Simulation summary

PBEsol gives hexagonal Zr<sub>3</sub>Ti<sub>2</sub>Ir<sub>3</sub> in P6<sub>3</sub>/mcm, No. 193 a volume of the unit cell of 278.2 Å³, a number of formula units Z of 2 and a volume per atom of 17.39 Å³.